Crystal & Symmetry & Functional & Result \\
\hline
Zr$_4$Nb$_2$C$_3$S$_3$ & C2/c & r2SCAN meta-GGA & energy above hull (E$_{hull}$) 20 meV/atom; cohesive energy 6.96 eV per atom; density of states at the Fermi energy 0.37 per eV per atom; unenhanced Sommerfeld coefficient γ 10.4 mJ/(mol K²); D$_{calc}$ 6.35 g cm⁻³ \\
Ba2CoSbO6 & P-6m2 & r²SCAN+U, harmonic, at constant volume & harmonic lattice specific heat at T = 298 K at the r²SCAN+U level 198 J/(mol K) \\
Y6Mg23Sn & Fm-3m & r2SCAN meta-GGA & energy above hull (E$_{hull}$) 0.0 meV/atom; cohesive energy 2.39 eV per atom; density of states at the Fermi energy 0.55 per eV per atom; unenhanced Sommerfeld coefficient γ 39.0 mJ/(mol K²); D$_{calc}$ 2.72 g cm⁻³; ΔH$_f$ (incl. SOC) -0.143 eV per atom \\
Heusler Co$_2$MnGe & - & r2SCAN meta-GGA & energy above hull (E$_{hull}$) 0.0 meV/atom; cohesive energy 4.41 eV per atom; density of states at the Fermi energy 0.31 per eV per atom; unenhanced Sommerfeld coefficient γ 2.92 mJ/(mol K²); D$_{calc}$ 8.87 g cm⁻³ \\